First-principles data

VW2Co [P4/mmm] was studied in PBEsol, where its volume of the conventional unit cell equals 54.44 Å³ and its number of atoms in the cell equals 4.
CaAgAsO4 [Cmcm] was studied in r²SCAN+D3(BJ)-ATM, where its volume of the conventional unit cell (28 atoms) equals 384.4 Å³.
BeCdSn2Sb4 [I-4] was studied in PBEsol, where its volume of the conventional unit cell (Z = 2) equals 491.7 Å³.
Within r²SCAN+rVV10, Rb2UPo3 [C2/m] is found to have a volume of the conventional unit cell of 1028 Å³ and a number of atoms in the cell of 24.
Nb4Fe3 [P6/mmm] was studied in r²SCAN, where its volume of the conventional unit cell (7 atoms) equals 106.4 Å³.
Within r²SCAN, Zn2PbAs3 [Cm] is found to have a volume of the conventional unit cell (12 atoms) of 299.0 Å³.
Ga3AlAsSb2P [Pm] was studied in PET-MAD-S 1.6 (machine-learned potential), where its volume of the conventional unit cell equals 200.0 Å³, its number of formula units Z equals 1 and its volume per atom equals 24.99 Å³.
RbKPb2As2 [P3m1] was studied in r²SCAN, where its volume of the conventional unit cell equals 206.8 Å³, its number of formula units Z equals 1 and its volume per atom equals 34.46 Å³.
Within EAM (force field), Pd8Cu [I4/mmm] is found to have a volume of the conventional unit cell (Z = 2) of 260.2 Å³ and a volume per atom of 14.46 Å³.
Within rev-vdW-DF2, Hf2Pt2S3Se5 [P3m1] is found to have a volume of the conventional unit cell of 267.7 Å³, a number of atoms in the cell of 12 and a volume per atom of 22.31 Å³.
Within PBEsol, RbIn2TiCl6 [R3] is found to have a volume of the conventional unit cell (hexagonal axes, 30 atoms) of 913.4 Å³ and a volume per atom of 30.45 Å³.
Within PBE, alpha-TeO2 [P41212] is found to have a volume of the conventional unit cell of 188.9 Å³ and a number of atoms in the cell of 12.
Within r²SCAN+rVV10, LiIrSn4 [I4/mcm] is found to have a volume of the conventional unit cell (Z = 4) of 492.5 Å³.
Nb14MoPt [P4/mmm] was studied in r²SCAN, where its volume of the conventional unit cell equals 281.0 Å³ and its number of formula units Z equals 1.
monoclinic Li2ZrO3 [C2/c] was studied in HSE06, where its volume of the conventional unit cell equals 242.4 Å³, its number of formula units Z equals 4 and its volume per atom equals 10.10 Å³.
RbCaSbCl6 [P312] was studied in HSE06, where its volume of the conventional unit cell equals 312.6 Å³, its number of formula units Z equals 1 and its volume per atom equals 34.73 Å³.